Simulation summary

formula & symmetry & system & functional & remark & result & measured \\
\hline
C$_{14}$H$_{10}$O$_{4}$Sn & P$\bar{1}$, #2 & - & r2SCAN+rVV10 & - & per-atom electron population of the occupied C(2p) states 2.8; centre of gravity of the occupied C 2p states with respect to the top of the valence band -5.46 eV; per-atom electron population of the occupied O(2p) states 4.7; centre of gravity of the occupied O 2p states with respect to the top of the valence band -4.04 eV & - \\
ordered Na$_{0.5}$Li$_{0.5}$LuF$_{4}$ & Cmcm, #63 & - & r2SCAN shifted to the HSE06 gap & - & n(0) 1.48; high-frequency dielectric constant 2.19; index of refraction n for 589 nm light 1.49; optical anisotropy Δn in the long-wavelength limit 0.000; refractive-index anisotropy at 589 nm 0.000; Abbe value 110 & - \\
Ba$_{2}$CaB$_{6}$O$_{12}$ & R$\bar{3}$, #148 & electron carriers & r2SCAN+SOC & - & maximum power factor divided by relaxation time at 300 K 3.2 ×10¹⁰ W/(m K² s); maximum power factor divided by relaxation time at 600 K 8.7 ×10¹⁰ W/(m K² s); maximum power factor divided by relaxation time at 900 K 15 ×10¹⁰ W/(m K² s) & - \\
fluorite EuF$_{2}$ & - & - & rVV10 & - & magnetic moment 2.3 μB per atom & - \\
La$_{2}$IrPt$_{3}$As$_{4}$ & P$\bar{4}$m2, #115 & - & DFT-r2SCAN & - & calculated band-gap energy (incl. SOC) 0.00 eV & - \\
ordered Al$_{2}$Ge$_{0.5}$Si$_{0.5}$Te & I$\bar{4}$2m, #121 & wavelength: 193 & DFT-HSE06 & - & HSE06 refractive index at 193 nm 1.34; HSE06 birefringence at 193 nm 0.118 & - \\
TiFe$_{6}$Ga$_{6}$ & Immm, #71 & - & DFT-r2SCAN & - & V$_{zz}$ at the Ti nucleus -2.87 ×10²¹ V/m²; Ti-site field-gradient asymmetry parameter 0.02; Ti quadrupolar coupling magnitude 17.2 MHz; highest pure quadrupole resonance frequency of titanium 3.68 MHz & - \\
Mn$_{3}$FeGe$_{2}$ & Ibam, #72 & - & DFT-r2SCAN & - & max. atomic moment 3.72 Bohr magnetons; μ_0M_s 0.00 T; modulus of the electron spin polarization P(E$_{F}$) 0.00 %; E(lowest non-FM order) − E(FM) -18 meV per magnetic atom & - \\
Zr2Ta3Ir & P63/mmc & - & DFT-HSE06 & - & mean density of states in a window of roughly ±0.4 eV centred on E$_{F}$ 0.480 states/eV per atom & - \\
ZrS$_{2}$ & R$\bar{3}$m, #166 & Ta$_\text{Zr}$ center, in the growth that favours it most & r2SCAN+rVV10 with HSE06 band edges & further charges may be stable & formation energy ΔE$_{f}$ with the Fermi level at the center of the bandgap 0.04 eV & - \\
MnRh$_{2}$Ge$_{4}$ & P4/mmm, #123 & - & DFT-PBEsol & - & bulk modulus K 171 GPa & - \\
Cu$_{2}$MnGeS$_{4}$ & I$\bar{4}$2m, #121 & +2% biaxial strain in the (001) plane & DFT-r2SCAN & - & calculated VBM–CBM gap 0.6 eV & unstrained Cu2MnGeS4 (Pmn21): band gap 1.9 eV \\
BaAu$_{5}$Ga$_{2}$ & Immm, #71 & - & DFT-r2SCAN & - & ratio of absorption cross-section to particle volume for a small sphere suspended in water at wavelengths of 400 to 700 nm 24 μm²/μm³; ratio of absorption cross-section to particle volume for a small sphere suspended in water at wavelengths of 700 to 1350 nm 4.3 μm²/μm³ & - \\
Re7MnB16 & Pmma & - & DFT-r2SCAN & - & E$_{f}$ -0.4 eV/atom & - \\
Na3Bi2UTe6 & C2/m, monoclinic & - & r2SCAN+rVV10 & - & E$_{f}$ -0.8 eV/atom & - \\
Fr2LiBiI6 & Fm-3m & - & r2SCAN+rVV10 & - & ΔE$_{hull}$ 18 meV per atom; mass per unit volume 5.49 g/cm³; formation energy per atom including spin-orbit coupling -1.155 eV/atom & - \\